TeSeO4 (Cc), positive charge carriers (holes) by HSE06 + spin-orbit coupling → thermopower at 600 K for a doping level of 1e+18 cm⁻³ 751 μV K⁻¹, thermopower at 600 K for a doping level of 1e+19 cm⁻³ 553 μV K⁻¹, thermopower at 600 K for a doping level of 1e+20 cm⁻³ 355 μV K⁻¹, thermopower at 600 K for a doping level of 1e+21 cm⁻³ 161 μV K⁻¹
MgV2O5 (Cmcm) by LDA → magnetic moment 0.25 μB/atom